First-principles data

Crystal & Symmetry & System & Theory & Result \\
\hline
NbSr2O4 & I4/mmm, tetragonal & double counting: following, kelvin: 600 & r2SCAN+DMFT at 600 K, paramagnetic & paramagnet's gap by DMFT 0.0 eV \\
Mn2SiC & P63/mmc & double counting: fixed, bands: pbesol, kelvin: 600 & PBEsol+DMFT at 600 K with a fixed double counting, paramagnetic & paramagnet's gap by DMFT 0.0 eV; mass enhancement by DMFT 3.30; electronic heat capacity coefficient γ by DMFT, per formula unit 70.4 mJ/(mol K²); paramagnet's largest lasting local moment along one axis by DMFT 1.30 μB; largest instantaneous local moment along one axis by DMFT 2.27 μB \\
ScNbFe3Ge & P63mc & double counting: fixed, bands: pbesol, kelvin: 600 & PBEsol+DMFT at 600 K with a fixed double counting, paramagnetic & paramagnet's gap by DMFT 0.0 eV; mass enhancement by DMFT 2.64; electronic heat capacity coefficient γ by DMFT, per formula unit 99.3 mJ/(mol K²); paramagnet's largest lasting local moment along one axis by DMFT 1.10 μB; largest instantaneous local moment along one axis by DMFT 2.05 μB \\